DFT results

[r2SCAN] CaRu2Ge2 (space group #139): ⟨ε2^inter⟩ (λ = 800–2500 nm) = 27.8, average 700–1350 nm optical absorption per particle volume for a small spherical nanoparticle in water = 7.0 μm² per μm³, average 400–700 nm optical absorption per particle volume for a small spherical nanoparticle in water = 16.1 μm² per μm³
[r2SCAN] full-Heusler LiRhGa2: ⟨ε2^inter⟩ (λ = 800–2500 nm) = 13.0, average 700–1350 nm optical absorption per particle volume for a small spherical nanoparticle in water = 4.0 μm² per μm³, average 400–700 nm optical absorption per particle volume for a small spherical nanoparticle in water = 24.2 μm² per μm³
[r2SCAN] B2 TiRu: ⟨ε2^inter⟩ (λ = 800–2500 nm) = 15.4, average 700–1350 nm optical absorption per particle volume for a small spherical nanoparticle in water = 2.7 μm² per μm³, average 400–700 nm optical absorption per particle volume for a small spherical nanoparticle in water = 6.3 μm² per μm³
[r2SCAN] LuNiCu4 (space group #216): ⟨ε2^inter⟩ (λ = 800–2500 nm) = 39.5, average 700–1350 nm optical absorption per particle volume for a small spherical nanoparticle in water = 4.9 μm² per μm³, average 400–700 nm optical absorption per particle volume for a small spherical nanoparticle in water = 22.4 μm² per μm³
[r2SCAN] ScGa3Al2 (space group #164): ⟨ε2^inter⟩ (λ = 800–2500 nm) = 85.0, average 700–1350 nm optical absorption per particle volume for a small spherical nanoparticle in water = 2.2 μm² per μm³, average 400–700 nm optical absorption per particle volume for a small spherical nanoparticle in water = 7.2 μm² per μm³